Q: What does r2SCAN+DMFT at 600 K with a fixed double counting, paramagnetic give for Rh3Fe2Si (P2/m, monoclinic)?
A: The paramagnet's gap by DMFT is 0.0 eV, the largest instantaneous local moment along one axis by DMFT is 2.85 μB and the paramagnet's largest lasting local moment along one axis by DMFT is 2.62 μB.

Q: What does PBEsol+DMFT at 600 K with a fixed double counting, paramagnetic give for CoTh3Si2 (Pnma, orthorhombic)?
A: The paramagnet's gap by DMFT is 0.0 eV, the mass enhancement by DMFT is 1.09, the electronic heat capacity coefficient γ by DMFT, per formula unit is 16.4 mJ/(mol K²), the instantaneous local moment by DMFT is 1.452 μB and the lasting local moment by DMFT is 0.17 μB.

Q: What does PBEsol+DMFT at 600 K with a fixed double counting, paramagnetic give for NiCoSi (Pnma, orthorhombic)?
A: The paramagnet's gap by DMFT is 0.0 eV, the mass enhancement by DMFT is 1.53, the electronic heat capacity coefficient γ by DMFT, per formula unit is 9.5 mJ/(mol K²), the largest instantaneous local moment along one axis by DMFT is 1.40 μB and the paramagnet's largest lasting local moment along one axis by DMFT is 0.30 μB.

Q: What does PBEsol+DMFT at 600 K with a fixed double counting, paramagnetic give for Ni23P6 (Fm-3m, cubic) (double counting: fixed, bands: pbesol, kelvin: 600)?
A: The paramagnet's gap by DMFT is 0.0 eV, the mass enhancement by DMFT is 1.77, the electronic heat capacity coefficient γ by DMFT, per formula unit is 102.5 mJ/(mol K²), the paramagnet's largest lasting local moment along one axis by DMFT is 0.63 μB and the largest instantaneous local moment along one axis by DMFT is 1.06 μB.